Simulation summary

r²SCAN run on Rb2Zn3ScF12 in R-3m finished: unit cell volume (hexagonal axes) = 841.3 Å³, number of formula units Z = 3, volume per atom = 15.58 Å³
OFR2 run on B2 PdAl in Pm-3m finished: unit cell volume = 28.14 Å³, number of formula units Z = 1
DFT-LDA run on VSi2 in I4/mmm finished: volume of the unit cell (6 atoms) = 73.94 Å³, volume per atom = 12.32 Å³
PET-MAD-S 1.6 (machine-learned potential) run on TiVGe2 in Pmmm finished: unit-cell volume = 60.36 Å³, number of atoms in the cell = 4, volume per atom = 15.09 Å³
EAM (force field) run on Mg7Zr in Fm-3m finished: unit cell volume = 700.8 Å³, number of atoms in the cell = 32
r²SCAN run on NaErO2 in C2/c finished: cell volume V = 419.8 Å³, number of formula units Z = 8, volume per atom = 13.12 Å³
r²SCAN run on La5Ni2Sb in I4/mcm finished: conventional cell volume = 907.8 Å³, number of formula units Z = 4
DFT-LDA run on tetragonal ZrO2 finished: conventional cell volume = 64.60 Å³, number of formula units Z = 2, volume per atom = 10.77 Å³
optB88-vdW run on Nb5Cd in Cmmm finished: unit cell volume (Z = 2) = 223.4 Å³
r2SCAN+rVV10 run on Sr2MgTi3O9 in P4/mmm finished: unit cell volume = 173.1 Å³, number of atoms in the cell = 15
GGA-PBEsol run on SnSi5 in P3m1 finished: conventional cell volume = 133.1 Å³, number of atoms in the cell = 6
PET-OMat-S (machine-learned potential) run on Cs2HfF6 in P-3m1 finished: unit cell volume = 187.4 Å³, number of formula units Z = 1